First-principles data

1. rhombohedral lanthanum gallate, point defect Va$_{Ga}$, in the growth that favours it most: r2SCAN with HSE06 band edges (remark: further charges may be stable) formation energy with Fermi level at valence band top (charge +2) 3.16 eV, formation energy with Fermi level at valence band top (charge +1) 3.85 eV, formation energy with Fermi level at valence band top (charge 0) 5.20 eV, formation energy with Fermi level at valence band top (charge -1) 6.46 eV, formation energy with Fermi level at valence band top (charge -2) 7.59 eV, formation energy with Fermi level at valence band top (charge -3) 9.04 eV
2. Ti3Zn2Al2 (Immm): r²SCAN plasma frequency 2.57 eV, rms Fermi velocity 2.91 ×10⁵ m/s, resistivity times mean free path 23.8 ×10⁻¹⁶ Ω m², lowest plasma frequency 2.18 eV, highest plasma frequency 3.03 eV, resistivity times mean free path along best axis 18.2 ×10⁻¹⁶ Ω m²
3. Na$_{4}$HgAs$_{2}$ (R-3m), at 300 K: r2SCAN+rVV10 cubic forces at classical thermal displacements percent of harmonic 27, four phonon percent of heat carrying phonons scattering 13, tunnelling percent of conductivity 6
4. Sc3Pt2Ga4 (C2/m): r²SCAN absorption of a small sphere in water (400 to 700 nm) 15 μm²/μm³, absorption of a small sphere in water (700 to 1350 nm) 4.5 μm²/μm³
5. LiI(100) [Fm-3m]/TiO$_{2}$(100) [P4$_{2}$/mnm] interface: r2SCAN+rVV10 work of separation 0.187 J/m², shortest distance across 2.07 Å, interface dipole 0.617 eV
6. Rb3Ru2Cl9 (P63/mmc): r2SCAN+rVV10 rms displacement along one axis at 0 K (Rb) 0.056 Å, rms displacement along one axis at 0 K (Ru) 0.038 Å, rms displacement along one axis at 0 K (Cl) 0.060 Å
7. PtGeSe (Pca2$_{1}$): HSE06 lattice thermal conductivity in its best direction at 300 K by the Boltzmann equation in HSE06 20.29 W/(m K)
8. CuMnO3 (P-1): r2SCAN+U electron density of states mass 1.0 m_e, effective density of conduction states at 300 K 2.5e+19 per cm³, distance to the next conduction band of its spin 0.53 eV, distance to the conduction bottom of the other spin 1.91 eV, hole mass 2.3 m_e, hole density of states mass 3.3 m_e
9. YbCrTeO6 (P-31c): r2SCAN+U magnetic moment 0.00 μB/atom
10. SrRuO3 (C2/m): r²SCAN rms displacement at 298 K (Sr, a) 0.078 Å, rms displacement at 298 K (Sr, b) 0.068 Å, rms displacement at 298 K (Sr, c) 0.087 Å, rms displacement at 298 K (Ru, a) 0.057 Å, rms displacement at 298 K (Ru, b) 0.050 Å, rms displacement at 298 K (Ru, c) 0.053 Å
11. CdHg$_{2}$Zn$_{3}$Te$_{6}$ (Pmm2): HSE06 computed smallest direct gap 1.173 eV
12. CaSc(BO$_{3}$)$_{2}$ (R-3): r²SCAN magnetic moment 0.10 μB/atom
13. LiRh2Zn3 (Cmmm): r²SCAN electrons per atom (filled shells, Rh 4d) 8.8, band centre from the Fermi level (filled shells, Rh 4d) -2.21 eV, electrons per atom (filled shells, Zn 3d) 10, band centre from the Fermi level (filled shells, Zn 3d) -7.14 eV
14. SnZrCl6 (R-3): AM05 (remark: without LO-TO splitting) highest zone-center phonon 319 cm-1
15. CoBrF (Pmn21), (111) surface: r2SCAN+rVV10 (remark: perhaps lowered by a distortion) surface energy 0.24 J/m2
16. GeSbTe$_{3}$ (R-3), temperature: 300: derived from AMSET without the carriers' screening of phonons (r2SCAN's bands fitted to HSE06's, with spin-orbit coupling), and from the phonons' Boltzmann equation (r2SCAN+rVV10) peak figure of merit with holes at 600 K for the lattice scaled from 300 K 0.99
17. Cs$_{4}$OsO$_{6}$ (R-3c): r²SCAN mean Bader charge (Cs) 0.87 e, mean Bader charge (Os) 2.91 e, mean Bader charge (O) -1.07 e
18. Ta$_{2}$Te (P4/nmm): r2SCAN+rVV10 bulk modulus 73 GPa
19. Ag$_{2}$CuAsSe$_{4}$(001) slab (I-4), top layer a half layer of AgCu, then 2 Se: r2SCAN+rVV10 mean surface energy 0.54 J/m², mean tensile surface stress averaged over directions 0.4 N/m
20. Fm-3m CeO2(111) on Fm-3m Cs2TeCl6(111): r2SCAN+rVV10 with HSE06 band edges valence offset (film less substrate) -0.339 eV, conduction offset (film less substrate) -0.0505 eV
21. Ag$_{2}$Rh$_{2}$TiS$_{6}$ (C2/m): r²SCAN r2SCAN gap without the coupling 0.56 eV
22. AuSn (Cmcm), neutral Au vacancy, Au-rich: r²SCAN unrelaxed formation energy 0.77 eV
23. BeTe(110) contacted by Tl: r2SCAN with HSE06 band edges (remark: this method failed a lab check: a barrier's change between two contacts on one III–V crystal; this method failed a lab check: a barrier's change between two nitrides or other such compounds on Si or Ge) electron barrier 2.32 eV, hole barrier 0.0926 eV
24. ordered Hf$_{0.8}$Zr$_{0.2}$N (I4/m): GGA-PBEsol bulk modulus 282 GPa